DFT results

formula  space group  system  method  frequency below which heat is carried (50%) [cm-1]  frequency below which heat is carried (90%) [cm-1]
ErAgTe2  P-421m  at 300 K  r2SCAN+rVV10  23  71